{"compound": "2H-SnS2", "space_group": "P-3m1", "method": "PBEsol on HSE06 bands with spin–orbit coupling", "hole mobility within the (001) plane at 300 K [cm²/Vs]": 5.702, "300 K hole mobility along the crystallographic c axis [cm²/Vs]": 36.06, "mean μp within the strained plane at T = 300 K [cm²/Vs]": 5.702, "hole mobility perpendicular to the strained plane at 300 K [cm²/Vs]": 36.06}
{"compound": "wurtzite silicon carbide", "measured": "SiC (4H, P63mc): hole mobility 120 cm²/(V s) (in the basal plane, 298 K), hole mobility 120 cm²/(V s) (along c, 298 K), hole mobility 115 cm²/(V s) (298 K)", "method": "PBEsol on HSE06 bands with spin–orbit coupling", "hole mobility within the (001) plane at 300 K [cm²/Vs]": 140.0, "300 K hole mobility along the crystallographic c axis [cm²/Vs]": 120.0, "mean μp within the strained plane at T = 300 K [cm²/Vs]": 130.0, "hole mobility perpendicular to the strained plane at 300 K [cm²/Vs]": 140.0}